{"formula": "CH3Cl3Sn", "sg": "Pnma", "case": "at 6 GPa", "xc": "r2SCAN+D3(BJ)", "remark": "doubtful", "directionally averaged hole effective mass (harmonic mean) [m_e]": 1.200}
{"formula": "BaSn2I6", "sg": "R-3m", "xc": "HISS", "computed lowest direct bandgap [eV]": 2.759}
{"formula": "Ba2RhAu", "sg": "P21/m", "xc": "r2SCAN", "Ba 5d contribution to N(EF) in states per eV per Ba atom": 0.11, "Rh 4d contribution to N(EF) in states per eV per Rh atom": 0.17, "Au 5d contribution to N(EF) in states per eV per Au atom": 0.022}
{"formula": "La2MnRh2", "sg": "Immm", "xc": "r2SCAN with spin–orbit coupling", "magnetic anisotropy energy density [MJ/m³]": 0.26, "MCA energy [meV per magnetic atom]": 0.18}
{"formula": "CuMnSe2", "sg": "P-4m2", "xc": "r2SCAN", "ρλ along the worst axis [×10⁻¹⁶ Ω m²]": 25.0, "charge-current spin polarization Pj [%]": 100}
{"formula": "ordered Zr0.25Ti0.75N", "sg": "I4/mmm", "xc": "r2SCAN", "DOS within ~0.4 eV of EF [states/eV per atom]": 0.432}
{"formula": "Cu2ZnSnTeSe3", "sg": "Cm", "xc": "r2SCAN with spin–orbit coupling", "remark": "The undoped crystal's own electrons and holes change the coefficient by 10 μV/K or more up to 10¹⁹ per cm³ at 300 K, up to 10²⁰ at 600 K and up to 10²⁰ at 900 K, and the second set's often at heavier doping and lower temperature too. Those values, of which some even have their sign reversed, hang on the overlap, and on giving electrons and holes the same relaxation time. r2SCAN can close a real gap. HSE06 gives these bands a gap of 0.48 eV", "intrinsic Seebeck coefficient along the least conductive principal axis at 300 K [uV/K]": -87, "intrinsic Seebeck coefficient along the least conductive principal axis at 600 K [uV/K]": -80, "intrinsic Seebeck coefficient along the least conductive principal axis at 900 K [uV/K]": -46}
{"formula": "ZrTaC2", "sg": "R-3m", "case": "(10-14) slab, ZrTaC2-terminated, with ZrTaC2 beneath", "xc": "r2SCAN", "electron work function [eV]": 3.44}
{"formula": "Mg2P3I", "sg": "R-3m", "xc": "HSE06", "computed minimum direct band gap [eV]": 2.72, "computed band gap including spin-orbit coupling [eV]": 2.70}
{"formula": "LiAg2PSe4", "sg": "I-4", "xc": "PBEsol", "formation energy per atom [eV/atom]": -0.29}
{"formula": "ordered CuAlTe1.5S0.5", "sg": "C2", "xc": "r2SCAN with spin–orbit coupling", "spin-orbit splitting energy Δ0 of the valence band [eV]": 0.35, "valence-band spin splitting Δv [meV]": 6, "spin-splitting parameter α of the valence band [eV Å]": 0.34, "magnitude of the conduction-band spin splitting [meV]": 5, "k-linear conduction-band spin-splitting coefficient [eV Å]": 0.22}
{"formula": "Mn3Ge", "sg": "Pm-3n", "xc": "r2SCAN", "remark": "the magnetic order is undecided", "magnetic moment per atom [μB/atom]": 0.00, "lab value": "Mn3Ge (D0_22, I4/mmm): saturation moment per atom 0.23 μB (298 K, composition Mn3.4Ge)"}